Calculated properties

Fe4NdP12 (#204)
functional: r2SCAN meta-GGA
density of states at the Fermi energy: 0.37 per eV per atom

La4ScSe8Y3 (#166)
functional: r2SCAN+rVV10
ε2^inter(3 eV): 1.6
ε2^inter(5 eV): 6.3

amorphous Te-Ge-Sb (32 at.% Ge and 5 at.% Sb, balance Te)
functional: r2SCAN+rVV10
remark: a learned potential made the glass
mass density (ρ): 5.489 g cm⁻³
modulus of elasticity in tension: 22.891 GPa
mean number of nearest neighbours: 2.780
mean nearest-neighbour bond distance: 2.730 Å
formation energy per atom: 0.050 eV per atom

NiRu2Sc4 (#166)
functional: r2SCAN meta-GGA
E_f: -0.4 eV per atom

K2SiF6(111) on top of hexagonal MoS2(0001)
functional: r2SCAN+rVV10
ideal work of separation (W_sep): 0.238 J m⁻²
minimum atom–atom distance between film and substrate: 3.26 Å
interface dipole Δ: -0.281 eV

Sc6Ni8Ir8Si7 (Fm-3m), face: (1 1 1)
functional: r2SCAN meta-GGA
minimum surface energy among terminations of the (111) plane: 1.69 J m⁻²
(111) work function for the energetically most favorable termination: 4.72 eV

Ni3S2(10-11) on top of MnPt(001)
functional: r2SCAN+rVV10
ideal work of separation (W_sep): 2.63 J m⁻²
minimum atom–atom distance between film and substrate: 2.32 Å
Φ(Ni3S2) − Φ(MnPt): 0.204 eV

N6NpPa5 (#12)
functional: r2SCAN meta-GGA
first-neighbor distance r(Pa–N): 2.45 Å
first-neighbor distance r(Np–N): 2.50 Å

C6Si5Sn (#157)
functional: evGW0@r2SCAN
calculated smallest valence-to-conduction band gap at the same k-point: 3.204 eV

Ba3NiO9Sn2 (#164)
functional: r2SCAN+U
electric field gradient Vzz at Ni: 0.27 ×10²¹ V/m²
Ni quadrupolar asymmetry parameter ηQ: 0.00
absolute value of the nuclear quadrupole coupling constant of nickel: 1.06 MHz
position of the highest-frequency peak in the nickel NQR spectrum: 0.531 MHz
electric field gradient Vzz at Sn: -0.71 ×10²¹ V/m²
Sn quadrupolar asymmetry parameter ηQ: 0.00

PbRhF6 (R-3)
functional: SevenNet-l3i5 (machine-learned potential)
E_f: -1.9 eV per atom

Ag2CoCr2S6 (#12), temperature: 600 K
functional: r2SCAN meta-GGA
remark: metallic, and in good metals electrons carry most of the heat; the lattice part leaves out scattering by electrons, so may be too high
lattice thermal conductivity κL of an individual 100 nm crystallite along the a axis: 2.6 W/(m·K)
intragranular κ_lat along the b axis (grain size 100 nm): 2.6 W/(m·K)
lattice contribution to the thermal conductivity along c within one grain of size 100 nm: 2.3 W/(m·K)

TeY (#63)
functional: r2SCAN meta-GGA
√⟨v_F²⟩: 4.89 10⁵ m/s
a-axis plasma energy ħω_p: 3.06 eV
ωp (E ∥ b): 0.50 eV
ωp,c: 3.27 eV

C26H16F8P2 (#2)
functional: r2SCAN+rVV10
splitting of the top two valence bands: 0.47 eV

As3In5S3 (#25)
functional: r2SCAN+rVV10
shear modulus G: 14.7 GPa
modulus of elasticity in tension: 39.0 GPa
Poisson's ratio (μ): 0.32
calculated density: 4.83 g cm⁻³
K: 36.3 GPa
AU: 3.2

stannite Ag2CdGeSe4, germanium antisite on the cadmium site (Ge(Cd)), under the most favorable growth conditions for the defect
functional: r2SCAN+rVV10 with HSE06 band edges
formation energy (EF = Eg/2): 0.61 eV

F2HLi (#166)
functional: r2SCAN meta-GGA
me*: 0.75 m_e

Pd2V3 (#139), tungsten-on-vanadium substitution (W(V)) (13-fold site), on 1 of 15 sublattice sites
functional: DFT (PBEsol)
substitution energy: 0.5 eV

NaBr(100)/FeGa3(001)
functional: r2SCAN+rVV10 with HSE06 band edges
VBM of NaBr relative to FeGa3: -2.89 eV
CBM of NaBr relative to FeGa3: 1.52 eV

MnRuRhGe (F-43m)
functional: PBEsol+SOC
density of states N(E) averaged over approximately EF ± 0.2 eV: 0.591 states/eV per atom
maximum local spin moment: 3.325 Bohr magnetons
maximum magnitude of the site-projected orbital moment: 0.032 Bohr magnetons

ErInRh (#189)
functional: r2SCAN meta-GGA
occupation n_5d per Er atom: 2.0
barycentre of the filled part of the Er 5d band referenced to the Fermi energy: -2.44 eV
occupation n_4d per Rh atom: 8.5
barycentre of the filled part of the Rh 4d band referenced to the Fermi energy: -2.29 eV
occupation n_5s per In atom: 1.1
barycentre of the filled part of the In 5s band referenced to the Fermi energy: -6.07 eV

KCmTe4 (P4/nbm)
functional: r2SCAN+rVV10
me*: 0.74 m_e

Hf2NaTe4 (#10)
functional: r2SCAN+rVV10
first-neighbor distance r(Hf–Te): 2.88 Å
first-neighbor distance r(Na–Te): 3.13 Å

ClInSe (#14)
functional: r2SCAN+rVV10 shifted to the HSE06 gap
threshold energy for direct absorption of 1 per micrometer: 3.03 eV
calculated blueshift of the absorption onset from the bandgap: 0.13 eV
threshold energy for direct absorption of 10 per micrometer: 3.71 eV
589 nm absorption coefficient due to k-conserving transitions: 0.00 per μm
photovoltaic efficiency limit of a 0.5 μm film from direct optical transitions: 4.4 %

GeLa2N (#63)
functional: r2SCAN meta-GGA
reflectivity at 450 nm: 35 %
reflectivity at 550 nm: 35 %
reflectivity at 633 nm: 39 %
reflectivity at 650 nm: 38 %

Ni4PdSc5 (#123), (110) surface, 8.9 Å thick film
functional: HSE06 hybrid DFT
density of states N(E) averaged over approximately EF ± 0.2 eV: 0.489 states/eV per atom

Ga2O7Si2 (#15)
functional: r2SCAN meta-GGA
V/N: 11 Å³ per atom

La11Cu4Al9 (Cmmm)
functional: r2SCAN meta-GGA
Bader volume averaged over La sites: 24.7 Å³
Bader volume averaged over Cu sites: 21.5 Å³
Bader volume averaged over Al sites: 27.9 Å³

V12Ni (R-3m)
functional: r2SCAN+SOC
orbital moment μL of Ni for spins parallel to the c axis: 0.024 Bohr magnetons
local orbital moment on Ni for spin quantisation along the a axis: 0.010 Bohr magnetons

Mg2ZnTe3O12 (Pbcn)
functional: HSE06 hybrid DFT
calculated energy gap: 3.8 eV

Al9NiRu2Ta4 (#99), -3% isotropic strain within the (001) plane
functional: HSE06 hybrid DFT
V/N: 15 Å³ per atom

B6Cr2Sm (#71)
functional: r2SCAN meta-GGA
Bader volume averaged over Sm sites: 15.6 Å³
Bader volume averaged over Cr sites: 8.7 Å³
Bader volume averaged over B sites: 8.6 Å³